First-principles data

compound, theory, remark, result, experiment
P63/mmc RhTe(10-10) on Pnnm PtO2(100), r2SCAN+rVV10, this method failed a lab check: work of separation, work of separation 1.61 J/m², -
Fe(110) on NaCl(001) (rock salt structure), r2SCAN+rVV10, this method failed a lab check: a work of adhesion's change between two substrates, work of separation 0.470 J/m²; work of adhesion (at most twice the metal's surface energy) 0.473 J/m²; contact angle 146 degrees, -
Cu(001) on ZrO2(111) (baddeleyite structure), r2SCAN+rVV10, this method failed a lab check: a work of adhesion's change between two substrates, work of separation 1.09 J/m²; work of adhesion (at most twice the metal's surface energy) 1.09 J/m²; contact angle 117 degrees, Cu on ZrO2: work of adhesion 0.65 J/m² (liquid metal)
"cubic ScAs(100)/cubic TaN(100), lattice match 2", r2SCAN+rVV10, -, work of separation 1.49 J/m²; shortest distance across 2.25 Å; contact potential 1.18 eV, -
Cu(001)–rock salt-structured KCl(110) interface, r2SCAN+rVV10, this method failed a lab check: a work of adhesion's change between two substrates, work of separation 0.50 J/m²; work of adhesion (at most twice the metal's surface energy) 0.50 J/m²; contact angle 139 degrees, -
Pnma LaYO3(100) on P31c Ge3N4(10-10), r2SCAN+rVV10, -, work of separation 2.27 J/m²; shortest distance across 1.75 Å; interface dipole -1.24 eV, -
orthorhombic SnS(100)/tetragonal Zn3P2(101), r2SCAN+rVV10, -, work of separation 0.524 J/m²; shortest distance across 2.56 Å; interface dipole -0.704 eV, -
"hexagonal Sm(0001)/monoclinic TaSb2(001), lattice match 3", r2SCAN+rVV10, -, work of separation 3.22 J/m²; shortest distance across 3.01 Å; contact potential -1.45 eV, -
tetragonal YSi2(001)/cubic LaRu2(100), r2SCAN+rVV10, -, work of separation 4.03 J/m²; shortest distance across 2.33 Å; contact potential 0.89 eV, -
cubic AcH2(111)/hexagonal BeO(11-20), r2SCAN+rVV10, this method failed a lab check: work of separation, work of separation 0.862 J/m², -
cubic YB12(100)/triclinic HfZrO4(001) [baddeleyite (001)], r2SCAN+rVV10, this method failed a lab check: work of separation, work of separation 2.42 J/m², -
hexagonal WB2(0001)/tetragonal Cu2CdGeTe4(001), r2SCAN+rVV10, this method failed a lab check: work of separation, work of separation 2.53 J/m², -